DFT results

Within PET-MAD-S 1.6 (machine-learned potential), CsH2N (space group Cm) (+2% biaxial strain in the (100) plane, other dimensions held) (remark: doubtful: it relaxed to a cell whose proportions differ from the given one's by over 8%) is found to have a mean in-plane stress σ∥ (positive = tensile) of 0.671 GPa.